Simulation summary

## Be2BO3F (#167)
r²SCAN results
dimensionless Fröhlich coupling strength for electrons: 1.77
electron polaron binding energy: 222 meV
polaron effective mass m*_p (electron): 0.86 m_e
dimensionless Fröhlich hole–phonon coupling constant: 3.47
E_bind of the hole polaron: 443 meV
polaron-renormalised hole mass: 5.2 m_e

## BC8 C
PET-MAD-S 1.6 (machine-learned potential) results
energy relative to the C2/m phase: 533.9 meV atom⁻¹

## MnZn3Se4 (#121), at 600 K
r²SCAN results
size of cubic forces relative to harmonic forces in per cent for classical thermal motion: 30
four-phonon percentage of the total scattering rate of heat-carrying phonons: 27
tunnelling contribution as a percentage of thermal conductivity: 4

## SnSi3CGe3 (#160)
MACE-MPA-0 (machine-learned potential) results
min. optical phonon freq. at Γ (imag. as negative): 51.57 cm^-1

## Ba2TiO4(001) covered by TiC(100)
r2SCAN+rVV10 with HSE06 band edges results
remark: this method failed a lab check: a barrier's change between two metals on one substrate
φ_Bn: 3.18 eV
φ_Bp: 2.59 eV

## In2Pd9Zr (#123)
r²SCAN results
density of states at the Fermi level: 0.45 per eV per atom

## Cu2Gd2O2TeS (#99)
r2SCAN shifted to the HSE06 gap results
calculated E_onset − E_g: 0.31 eV
photon energy hν at the 10 per micron onset of direct absorption: 3.23 eV
direct contribution to the absorption coefficient at 589 nm: 0.38 per μm
photovoltaic efficiency limit of a 0.5 μm film from direct optical transitions: 16.9 %

## LaBiCu2O2S2 (P4mm), Bi vacancy, in the growth that favours it most
r2SCAN with HSE06 band edges results
remark: further charges may be stable
formation energy at the VBM for charge state -3: 4.52 eV

## Sn3Si5C6Ge2 (P3m1)
r²SCAN results
density of states within about 0.4 eV of the Fermi energy: 0.119 states/eV per atom

## Ag2CaSiTe4 (#23)
HSE06 results
calculated E_g (with SOC): 0.12 eV

## Ag6Ge4Si6P12S (#217), (100) facet
r²SCAN results
γ_surf: 0.99 J m-2

## Au5Mn2 (#12)
r²SCAN results
highest spin moment in any atom-centred sphere: 4.28 μB

## CdCu2GeS2Se2 (#42), -3.6% biaxial strain in the (001) plane, other dimensions held
r²SCAN results
min. optical phonon freq. at Γ (imag. as negative): 40.58 cm^-1

## CaMg13 (Fm-3c)
r²SCAN results
d_NN(Mg–Mg): 3.00 Å
NN Ca–Mg separation: 4.12 Å

## TcRb2Br4Cl2 (#139)
r2SCAN+rVV10 results
absolute value of eQV_zz/h at the technetium nucleus: 9.52 MHz
maximum technetium nuclear quadrupole resonance (NQR) frequency: 1.59 MHz
V_zz(Br): 31.3 ×10²¹ V/m²
bromine electric field gradient (EFG) asymmetry parameter: 0.03
absolute value of eQV_zz/h at the bromine nucleus: 234 MHz
maximum bromine nuclear quadrupole resonance (NQR) frequency: 117 MHz

## Pd6VTe (#123)
r2SCAN+SOC results
magnetocrystalline energy: 0.34 meV per magnetic atom

## Mo2AlBi3O12 (#15)
r²SCAN results
C44: 41.5 GPa
C55: 32.3 GPa
C66: 37.2 GPa
C15: -16.0 GPa
C25: 1.8 GPa
C35: 10.5 GPa

## NiCoBaP2 (#119)
r²SCAN results
V_zz(P): 0.18 ×10²¹ V/m²
phosphorus electric field gradient (EFG) asymmetry parameter: 1

## Na(110) bonded to TaN-terminated ε-TaN-type TaN(11−21)
r2SCAN+rVV10 results
separation work: 1.12 J m-2
adhesion energy W_ad (capped at twice the metal's surface energy): 0.526 J m-2
equilibrium wetting angle θ_eq: 0 °
interface distance d_int: 2.15 Å

## ZrK2Ge2O7 (#15)
r²SCAN results
valence-band hole effective mass at an angle of 2° to a: 2.8 m_e
hole effective mass along the b axis: 6.0 m_e
effective mass of holes at 2° to the ab-plane normal: 13 m_e

## Cu4YAgO8 (#82), temperature: 300
Boltzmann equation in PET-MAD, on a structure that the potential relaxed and DFT didn't results
average κ_L at room temperature (MLIP, BTE): 4.13 W/m·K
κ_ph at room temperature along the most thermally conductive direction, from the BTE using a machine learning potential (MLP): 4.94 W/m·K
smallest eigenvalue of κ_lat (ML potential, phonon BTE, T = 300 K): 3.72 W/m·K
κ_ph anisotropy ratio (max/min, 300 K, MLFF + BTE): 1.33
orientation-averaged phonon thermal conductivity at room temperature excluding phonon-isotope scattering (BTE with MLIP force constants): 4.14 W/m·K
average phonon linewidth-to-frequency ratio at room temperature from the Boltzmann transport equation with a machine-learned interatomic potential: 1.89 %

## CaC2 (I4/mmm), electrons
r2SCAN+SOC results
(PF/τ)_max (300 K): 7.4 ×10¹⁰ W/(m K² s)
(PF/τ)_max (600 K): 21 ×10¹⁰ W/(m K² s)
(PF/τ)_max (900 K): 37 ×10¹⁰ W/(m K² s)

## C17H17O5P (P21), O vacancy, site 2a at -0.01 0.3 0.86, in equilibrium with the phases into which the crystal would decompose
r2SCAN+rVV10 with HSE06 band edges results
remark: Its formation energy is below zero at every Fermi level, so either the crystal takes up this defect in bulk, or a competing phase that would limit it isn't listed
formation energy (E_F = E_g/2): -0.26 eV

## In2Zn17 (#166)
r²SCAN results
imaginary part of the interband dielectric function at 3 eV: 6.6
imaginary part of the interband dielectric function at 5 eV: 1.5

## YAgSe2 (C2/m), +1% biaxial strain in the (010) plane, other dimensions held
PBEsol results
min. optical phonon freq. at Γ (imag. as negative): 51.66 cm^-1
average high-frequency dielectric constant: 8.505
zero-frequency electronic refractive index (directional average): 2.916

## Al5AsSb4 (#160), at 6 GPa
r²SCAN results
min. optical phonon freq. at Γ (imag. as negative): 37.66 cm^-1

## SnS2 (#227)
r²SCAN results
B_0: 45 GPa
measured: SnS2 (berndtite, P-3m1): bulk modulus = 29 GPa (single crystal, linear P-V fit to 5 GPa, static compression)

## WCaBa2O6 (#87), Ba_Ca defect
r2SCAN with HSE06 band edges results
(2+/+) charge transition level above the VBM: 1.04 eV
(2+/+) charge transition level below the CBM: 3.28 eV
(+/0) charge transition level above the VBM: 1.22 eV
(+/0) charge transition level below the CBM: 3.11 eV

## Al3Zr3C (#227)
r²SCAN results
heat of formation: -0.63 eV/atom

## V2OH2F2 (#15)
HSE06 results
remark: doubtful
electron band mass: 2.83 m_e

## crystalline Ir3W on a HfO2 substrate
r2SCAN with HSE06 band edges results
remark: a learned potential made the glass; doubtful
φ_Bp: 3.29 eV

## PdTaTe2 (#14), nanosheet, 1 layer
r2SCAN+D3(BJ) results
cleaving energy: 0.49 J m-2